Within hybrid DFT (HSE06), ordered In₀.₇₅Ga₀.₂₅As₀.₇₅P₀.₂₅ [Pmm2, #25] is found to have a mean nearest-neighbour (NN) distance of arsenic for a coordination number of 4 of 2.600 Å.